Simulation summary

Compound & Theory & Remark & Result & experimental value \\
\hline
InAs1−xSbx (x = 0.0625)/GaSb, strained to GaSb (001) & HSE06+SOC & - & band offset CBM(GaSb) − CBM(InAs0.9375Sb0.0625) 0.876 eV; band offset VBM(InAs0.9375Sb0.0625) − VBM(GaSb) -0.495 eV; calculated bandgap of InAs0.9375Sb0.0625 0.208 eV; calculated bandgap of GaSb 0.589 eV & - \\
MgTe/CdSe0.125Te0.875 on MgTe(001) & HSE06+SOC & - & band offset CBM(CdSe0.125Te0.875) − CBM(MgTe) -1.184 eV; band offset VBM(MgTe) − VBM(CdSe0.125Te0.875) -0.650 eV; calculated bandgap of MgTe 3.003 eV; calculated bandgap of CdSe0.125Te0.875 1.168 eV & - \\
β-Al1.5In0.5O3/β-Ga2O3 on β-Al0.75Ga1.25O3(001) & a dielectric-dependent hybrid+SOC & - & band offset CBM(β-Ga2O3) − CBM(β-Al1.5In0.5O3) -0.777 eV; calculated bandgap of β-Al1.5In0.5O3 6.148 eV; calculated bandgap of β-Ga2O3 5.210 eV & - \\
LaScO3/LaxBi1−xLuO3 (x = 0.5), strained to La0.5Bi0.5LuO3 (001) & a dielectric-dependent hybrid+SOC & this method failed a lab check: barrier for electrons & band offset CBM(La0.5Bi0.5LuO3) − CBM(LaScO3) -1.30 eV & - \\
AlAs1−xPx (x = 0.125)/AlxGa1−xAs (x = 0.8125), strained to GaAs (001) & HSE06+SOC & - & band offset CBM(Al0.8125Ga0.1875As) − CBM(AlAs0.875P0.125) 0.156 eV; band offset VBM(AlAs0.875P0.125) − VBM(Al0.8125Ga0.1875As) -0.163 eV; calculated bandgap of AlAs0.875P0.125 1.974 eV; calculated bandgap of Al0.8125Ga0.1875As 1.967 eV & - \\
AlSb/CdSe on GaSb(110) & HSE06+SOC & this method failed a lab check: barrier for electrons & band offset CBM(CdSe) − CBM(AlSb) -1.278 eV & - \\
GaAs0.0625Sb0.9375/InAs on GaSb(110) & HSE06+SOC & - & band offset CBM(InAs) − CBM(GaAs0.0625Sb0.9375) -0.804 eV; band offset VBM(GaAs0.0625Sb0.9375) − VBM(InAs) 0.576 eV; calculated bandgap of GaAs0.0625Sb0.9375 0.481 eV; calculated bandgap of InAs 0.253 eV & - \\
BaxCa1−xSnO3 (x = 0.5)/Ba0.5Ca0.5Zr0.25Hf0.75O3, strained to Ba0.5Ca0.5SnO3 (001) & a dielectric-dependent hybrid+SOC & this method failed a lab check: barrier for electrons & band offset CBM(Ba0.5Ca0.5Zr0.25Hf0.75O3) − CBM(Ba0.5Ca0.5SnO3) 2.046 eV & - \\
InxGa1−xAs (x = 0.9375)/AlAs1−xSbx (x = 0.8125), strained to AlAs0.375Sb0.625 (001) & HSE06+SOC & - & band offset CBM(AlAs0.1875Sb0.8125) − CBM(In0.9375Ga0.0625As) 1.17 eV; band offset VBM(In0.9375Ga0.0625As) − VBM(AlAs0.1875Sb0.8125) -0.150 eV; calculated bandgap of In0.9375Ga0.0625As 0.334 eV; calculated bandgap of AlAs0.1875Sb0.8125 1.36 eV & - \\
β-Al0.25In0.25Ga1.5O3/β-(AlxIn1−x)2O3 (x = 0.75), strained to β-Ga2O3 (010) & a dielectric-dependent hybrid+SOC & - & band offset CBM(β-Al1.5In0.5O3) − CBM(β-Al0.25In0.25Ga1.5O3) 0.806 eV; calculated bandgap of β-Al0.25In0.25Ga1.5O3 5.02 eV; calculated bandgap of β-Al1.5In0.5O3 6.08 eV & - \\
In0.0625Ga0.9375As0.25P0.75/AlP, strained to AlP (001) & HSE06+SOC & - & band offset CBM(AlP) − CBM(In0.0625Ga0.9375As0.25P0.75) -0.569 eV; band offset VBM(In0.0625Ga0.9375As0.25P0.75) − VBM(AlP) 0.829 eV; calculated bandgap of In0.0625Ga0.9375As0.25P0.75 1.990 eV; calculated bandgap of AlP 2.250 eV & - \\
YInO3/LaInO3, strained to LaInO3 (001) & a dielectric-dependent hybrid+SOC & this method failed a lab check: barrier for electrons & band offset CBM(LaInO3) − CBM(YInO3) 0.293 eV & - \\
In0.0625Ga0.9375As/Al0.8125Ga0.1875As on Al0.8125Ga0.1875As(001) & HSE06+SOC & - & band offset CBM(Al0.8125Ga0.1875As) − CBM(In0.0625Ga0.9375As) 0.301 eV; band offset VBM(In0.0625Ga0.9375As) − VBM(Al0.8125Ga0.1875As) 0.496 eV; calculated bandgap of In0.0625Ga0.9375As 1.186 eV; calculated bandgap of Al0.8125Ga0.1875As 1.983 eV & - \\
InxGa1−xAs (x = 0.6875)/AlAs1−xSbx (x = 0.25), strained to In0.25Ga0.75As (001) & HSE06+SOC & - & band offset CBM(AlAs0.75Sb0.25) − CBM(In0.6875Ga0.3125As) 0.771 eV; band offset VBM(In0.6875Ga0.3125As) − VBM(AlAs0.75Sb0.25) 0.317 eV; calculated bandgap of In0.6875Ga0.3125As 0.505 eV; calculated bandgap of AlAs0.75Sb0.25 1.59 eV & - \\
In0.1875Ga0.8125As0.1875Sb0.8125/InAs on GaSb(001) & HSE06+SOC & - & band offset CBM(InAs) − CBM(In0.1875Ga0.8125As0.1875Sb0.8125) -0.589 eV; band offset VBM(In0.1875Ga0.8125As0.1875Sb0.8125) − VBM(InAs) 0.508 eV; calculated bandgap of In0.1875Ga0.8125As0.1875Sb0.8125 0.344 eV; calculated bandgap of InAs 0.263 eV & - \\
Al0.9375Ga0.0625Sb/GaSb on InAs(001) & HSE06+SOC & - & band offset CBM(GaSb) − CBM(Al0.9375Ga0.0625Sb) -0.361 eV; band offset VBM(Al0.9375Ga0.0625Sb) − VBM(GaSb) -0.415 eV; calculated bandgap of Al0.9375Ga0.0625Sb 1.39 eV; calculated bandgap of GaSb 0.610 eV & - \\
SrZrxTi1−xO3 (x = 0.25)/KxNa1−xSbO3 (x = 0.5), strained to K0.5Na0.5SbO3 (001) & a dielectric-dependent hybrid+SOC & this method failed a lab check: barrier for electrons & band offset CBM(K0.5Na0.5SbO3) − CBM(SrZr0.25Ti0.75O3) -1.988 eV & - \\
NaTaxNb1−xO3 (x = 0.25)/KNbO3, strained to SrTiO3 (001) & a dielectric-dependent hybrid+SOC & this method failed a lab check: barrier for electrons & band offset CBM(KNbO3) − CBM(NaTa0.25Nb0.75O3) -0.494 eV & - \\
MgTe/CdxMg1−xTe (x = 0.375), strained to CdTe (001) & HSE06+SOC & - & band offset CBM(Cd0.375Mg0.625Te) − CBM(MgTe) -0.444 eV; band offset VBM(MgTe) − VBM(Cd0.375Mg0.625Te) -0.272 eV; calculated bandgap of MgTe 2.935 eV; calculated bandgap of Cd0.375Mg0.625Te 2.219 eV & - \\
InxGa1−xP (x = 0.5)/GaAs, strained to GaAs (001) & HSE06+SOC & - & band offset CBM(GaAs) − CBM(In0.5Ga0.5P) -0.175 eV; band offset VBM(In0.5Ga0.5P) − VBM(GaAs) -0.460 eV; calculated bandgap of In0.5Ga0.5P 1.940 eV; calculated bandgap of GaAs 1.304 eV & the interface of Ga0.5In0.5P with GaAs: valence band offset = 262 meV, or 0.262 eV (GaAs's edge is the higher, film, lattice-matched, from band gap difference of 483 meV minus measured conduction band offset, infrared intersubband absorption); the interface of GaAs with In0.5Ga0.5P: conduction band offset = 0.12 eV (In0.5Ga0.5P's edge is the higher) \\
Al0.6875Ga0.3125As0.5625Sb0.4375/InxAl1−xAs (x = 0.1875), strained to InP (001) & HSE06+SOC & - & band offset CBM(In0.1875Al0.8125As) − CBM(Al0.6875Ga0.3125As0.5625Sb0.4375) -0.210 eV; band offset VBM(Al0.6875Ga0.3125As0.5625Sb0.4375) − VBM(In0.1875Al0.8125As) 0.437 eV; calculated bandgap of Al0.6875Ga0.3125As0.5625Sb0.4375 1.526 eV; calculated bandgap of In0.1875Al0.8125As 1.753 eV & - \\
GaAs1−xSbx (x = 0.875)/AlSb, strained to InAs (001) & HSE06+SOC & - & band offset CBM(AlSb) − CBM(GaAs0.125Sb0.875) 0.535 eV; band offset VBM(GaAs0.125Sb0.875) − VBM(AlSb) 0.398 eV; calculated bandgap of GaAs0.125Sb0.875 0.487 eV; calculated bandgap of AlSb 1.419 eV & - \\
AlxGa1−xN (x = 0.9375)/AlxGa1−xN (x = 0.1875), strained to GaN (0001) & HSE06+SOC & - & band offset CBM(Al0.1875Ga0.8125N) − CBM(Al0.9375Ga0.0625N) -1.014 eV; calculated bandgap of Al0.9375Ga0.0625N 4.930 eV; calculated bandgap of Al0.1875Ga0.8125N 3.572 eV & - \\
GaAs1−xSbx (x = 0.125)/AlAs1−xSbx (x = 0.125), strained to AlAs0.875Sb0.125 (001) & HSE06+SOC & - & band offset CBM(AlAs0.875Sb0.125) − CBM(GaAs0.875Sb0.125) 0.269 eV; band offset VBM(GaAs0.875Sb0.125) − VBM(AlAs0.875Sb0.125) 0.519 eV; calculated bandgap of GaAs0.875Sb0.125 0.956 eV; calculated bandgap of AlAs0.875Sb0.125 1.745 eV & - \\